Simulation summary

| crystal | symmetry | theory | electron effective mass [m0] |
|---|---|---|---|
| WLa$_2$C$_3$ | Cmce | r2SCAN meta-GGA | 0.40 |